{"formula": "cubic SrTiO₃(100) on a cubic ZrOS(100) substrate, coincidence cell 2", "xc": "r²SCAN+rVV10", "work of separation W_sep [J/m^2]": 2.30, "shortest nearest-neighbor distance across the interface [Å]": 1.92, "interface dipole barrier [eV]": -0.398}
{"formula": "Pu₂O₅", "sg": "C2/c", "xc": "r²SCAN+U", "magnetic moment per atom [μB per atom]": 0.0}
{"formula": "Sc₃BiSeTe₅", "sg": "Cm", "xc": "rVV10", "compression modulus [GPa]": 32}
{"formula": "Zr₂Ru₄SnGe", "sg": "P4/mmm", "xc": "HSE06", "calculated energy band gap [eV]": 0.6}
{"formula": "CrTaMoO₆", "sg": "C2/c", "xc": "r²SCAN+U", "hole mass 12° off the c-axis [m₀]": 1.4, "hole effective mass along [010] [m₀]": 2.0, "valence-band hole effective mass at an angle of 12° to the reciprocal axis a* [m₀]": 9.0}
{"formula": "Ta₁₃W₃", "sg": "Amm2", "xc": "r2SCAN", "colour parameter L*": 73, "CIE 1976 a* coordinate": 1, "b*": -1, "CIELAB chroma C*": 2}
{"formula": "orthorhombic Ta₃N₅(110) with a rhombohedral Ga₂O₃(01-12) overlayer", "xc": "r²SCAN+rVV10 with HSE06 band edges", "valence band offset ΔEv (positive if lower in the substrate) [eV]": -2.19, "conduction band offset ΔEc (positive if lower in the substrate) [eV]": 0.20}
{"formula": "CrNbF₆", "sg": "I4/mmm", "xc": "r²SCAN+U shifted to the HSE06 gap", "calculated energy difference ΔE (absorption onset minus band gap) [eV]": 1.48, "photon energy hν at the 10 per micron onset of direct absorption [eV]": 4.02, "α at 589 nm (direct transitions only) [per μm]": 0.00, "photovoltaic efficiency limit of a 0.5 μm film from direct optical transitions [%]": 0.5}
{"formula": "Ni₃In₂Bi₅", "sg": "C2/m", "xc": "r²SCAN+rVV10", "calculated energy band gap [eV]": 0.0}
{"formula": "CrNi₅Cu₂", "sg": "I4/mmm", "xc": "r2SCAN", "elastic constant C11 [GPa]": 266, "elastic constant C12 [GPa]": 160, "elastic constant C13 [GPa]": 158, "elastic constant C33 [GPa]": 262, "elastic constant C44 [GPa]": 133, "elastic constant C66 [GPa]": 127}
{"formula": "Ta₂AuAl", "sg": "P4/mmm", "xc": "MACE-MPA-0 (machine-learned potential)", "isotropic shear modulus μ (Hill approximation) [GPa]": 62.22, "Young's modulus (Voigt–Reuss–Hill average) [GPa]": 167.6, "elastic constant C11 [GPa]": 301.1, "elastic constant C12 [GPa]": 123.3, "elastic constant C13 [GPa]": 142.4, "elastic constant C33 [GPa]": 229.5}
{"formula": "Ba₂SrEuPd₄Zn₄", "sg": "C2/m", "xc": "MACE-MPA-0 (machine-learned potential)", "E_f [eV per atom]": -0.6}
{"formula": "YBiO3", "sg": "R3c", "case": "interstitial Y, in the growth that favours it most", "xc": "r²SCAN with HSE06 band edges", "formation energy (charge +3, Fermi level at VBM) [eV]": -2.29, "formation energy (charge +2, Fermi level at VBM) [eV]": 0.40, "formation energy (charge +1, Fermi level at VBM) [eV]": 3.20}
{"formula": "CoTe₂O₅", "sg": "Pbcn", "xc": "r²SCAN+U shifted to the HSE06 gap", "n(0)": 2.14, "high-frequency relative permittivity": 4.58, "optical constant n at 589 nm": 2.22, "zero-frequency electronic birefringence Δn(0)": 0.049, "Δn at 589 nm": 0.061, "reciprocal dispersive power": 18}
{"formula": "YMg", "sg": "P4/nmm", "xc": "r2SCAN", "TCW [K]": 34}
{"formula": "La₅In₃Br", "sg": "P6₃/mcm", "xc": "r2SCAN", "⟨V_Bader⟩(La) [Å³]": 27.4, "⟨V_Bader⟩(In) [Å³]": 41.9, "⟨V_Bader⟩(Br) [Å³]": 28.3}
{"formula": "RuRh6Pt", "sg": "P4/mmm", "case": "99Ru Mössbauer spectrum", "xc": "r2SCAN", "Ru Mössbauer shift δ (w.r.t. Ru metal) [mm/s]": -0.06, "electric quadrupole interaction parameter eQV_zz for ruthenium [mm/s]": -0.05, "Vzz at the Ru nucleus [×10²¹ V/m²]": -0.68, "ruthenium electric field gradient (EFG) asymmetry parameter": 0.00}
{"formula": "CeAg₃Br₈", "sg": "R-3m", "xc": "r²SCAN+rVV10", "occupied Br 4p band centre relative to EF [eV]": -2.42}
{"formula": "Zr₂Ni₄AlSi₃", "sg": "P-4m2", "xc": "r2SCAN", "compression modulus [GPa]": 179}
{"formula": "ZrN(100)/ML HfSe₂ junction", "xc": "r²SCAN+rVV10 with HSE06 band edges", "remark": "this method failed a lab check: a barrier's change between two contacts, against spectra", "Schottky barrier to the conduction band [eV]": 0.135, "Schottky barrier to the valence band [eV]": 1.00}
{"formula": "TmNi₄P₂", "sg": "P4₂/mnm", "xc": "r2SCAN", "imaginary dielectric function ε2 (interband only) at 0.5 eV": 111, "imaginary dielectric function ε2 (interband only) at 0.75 eV": 53, "imaginary dielectric function ε2 (interband only) at 1 eV": 32, "imaginary dielectric function ε2 (interband only) at 1.25 eV": 24, "imaginary dielectric function ε2 (interband only) at 1.5 eV": 20, "imaginary dielectric function ε2 (interband only) at 2 eV": 13}
{"formula": "B₆NP₄As", "sg": "P3m1", "xc": "PBEsol", "E_f [eV per atom]": -0.2}
{"formula": "BeAlH₅", "sg": "P2₁", "xc": "r2SCAN", "atomic volume [Å³/atom]": 9}
{"formula": "Na2LiPd2", "sg": "I4/mmm", "case": "(001) surface", "xc": "r2SCAN", "E_surf [J/m^2]": 0.2}